Computed values

| formula | symmetry | theory | relative change in magnetic moment per unit volumetric strain, (dM/M)/(dV/V) | bulk modulus [GPa] |
|---|---|---|---|---|
| Co2Ni13 | P-1 | DFT (r2SCAN) | 0.64 | 220 |
| Ir$_6$RhMn | P4/mmm, No. 123 | DFT (r2SCAN) | 1.51 | 312 |
| GaCrMn$_2$ | Fm$\bar{3}$m, No. 225 | DFT (r2SCAN) | 0.67 | 92.6 |
| ZnPd$_5$ | Cmmm, No. 65 | DFT (r2SCAN) | 7.06 | 176 |
| MnW$_5$V$_6$ | Immm, No. 71 | DFT (r2SCAN) | 4.33 | 219 |
| CrHfAs$_2$ | P$\bar{3}$m1, No. 164 | DFT (r2SCAN) | 0.82 | 105 |
| Mn$_6$ScSi$_6$ | P6/mmm, No. 191 | DFT (r2SCAN) | 1.08 | 163 |
| WVP$_4$ | Cm, No. 8 | DFT (r2SCAN) | 6.27 | 169 |
| AlIn$_3$La$_3$ | C2/m, No. 12 | DFT (r2SCAN) | 0.73 | 53.3 |
| AgCo$_3$Ti$_8$ | P4/mmm, No. 123 | DFT (r2SCAN) | 2.23 | 133 |
| AgMg$_4$Sc$_3$ | P4/mmm, No. 123 | DFT (r2SCAN) | 0.89 | 53.8 |
| FeSr$_2$BaO$_5$ | Immm, No. 71 | r2SCAN+U | 0.25 | 108 |
| Al$_2$IrCo | Fm$\bar{3}$m, No. 225 | DFT (r2SCAN) | 2.93 | 202 |
| Ga$_4$Ti$_3$Sc$_2$ | P2$_1$/c, No. 14 | DFT (r2SCAN) | 1.01 | 103 |
| In$_2$Rh$_3$V | P4/mmm, No. 123 | DFT (r2SCAN) | 1.64 | 183 |
| Ir$_6$MnCr | P4/mmm, No. 123 | DFT (r2SCAN) | 1.87 | 305 |
| Fe3Ga | Immm | DFT (r2SCAN) | 0.64 | 158 |
| Nb2Mn3Ir | P63/mmc | DFT (r2SCAN) | 1.44 | 163 |
| GaCo$_3$C | Pm$\bar{3}$m, No. 221 | DFT (r2SCAN) | 1.35 | 222 |
| MnYC$_2$ | Amm2, No. 38 | DFT (r2SCAN) | 0.92 | 133 |
| AgSr$_6$Ba$_2$ | Fm$\bar{3}$m, No. 225 | DFT (r2SCAN) | 0.06 | 12.5 |
| umangite (Cu$_3$Se$_2$) | - | DFT (r2SCAN) | 1.68 | 82.1 |
| AlSr$_2$ | C2/m, No. 12 | DFT (r2SCAN) | -1.43 | 19.0 |
| In$_2$Ba$_6$O | P2$_1$/c, No. 14 | DFT (r2SCAN) | 0.16 | 17.4 |